Computed values

We ran PBEsol on CoPtGeSi [P2₁/m, #11] and found that its volume of the conventional unit cell (Z = 2) is 110.0 Å³.
When V₂O₃ [P1, #1] is calculated with r2SCAN+U, the volume of the unit cell (Z = 2) is 103.7 Å³.
We ran r2SCAN on B₄PAsBi₂ [R3m, #160] and found that its cell volume V (hexagonal axes) is 395.3 Å³ and its number of formula units Z is 3.
We ran PBE on CsNaO [P63mc] and found that its cell volume V (Z = 2) is 154.9 Å³.
We ran PBEsol on HfTi₂CN₂ [Imm2, #44] and found that its unit cell volume is 123.6 Å³, its number of atoms in the cell is 12 and its volume per atom is 10.30 Å³.
When Co₂CaO₄ [Cmcm, #63] is calculated with LDA, the unit cell volume (Z = 4) is 252.5 Å³.
When SnHg₇ [P-6m2, #187] is calculated with r2SCAN+rVV10, the unit cell volume (8 atoms) is 196.9 Å³.
We ran MACE-MPA-0 (machine-learned potential) on Ge₃Sn₃N₈ [C2, #5] and found that its volume of the unit cell is 377.6 Å³ and its number of formula units Z is 2.
We ran PBEsol on Ba2ZnN2 [I4/mmm] and found that its conventional cell volume (Z = 2) is 217.9 Å³ and its volume per atom is 21.79 Å³.
We ran PET-OMat-S (machine-learned potential) on GaBi₃Br₃ [Pm-3m, #221] and found that its unit cell volume (7 atoms) is 233.5 Å³.
We ran r2SCAN0 on CdCl2-type CoCl2 [R-3m] and found that its unit cell volume (hexagonal axes) is 198.8 Å³, its number of atoms in the cell is 9 and its volume per atom is 22.09 Å³.
When Ba2YCo2F11 [P32] is calculated with r2SCAN+U, the unit cell volume (Z = 3) is 697.9 Å³ and the volume per atom is 14.54 Å³.
When ZrS₂Br₂ [C2/m, #12] is calculated with r2SCAN+D3(BJ), the unit cell volume is 527.8 Å³ and the number of formula units Z is 4.
When CdYSbTe [P3m1, #156] is calculated with HSE06, the unit cell volume is 259.4 Å³ and the number of formula units Z is 2.
We ran PET-OMat-S (machine-learned potential) on Ta3VN3 [Fmm2] and found that its unit cell volume is 320.7 Å³ and its number of formula units Z is 4.
We ran HSEsol on CdK₂H₄ [Pnma, #62] and found that its volume of the unit cell is 495.9 Å³ and its number of formula units Z is 4.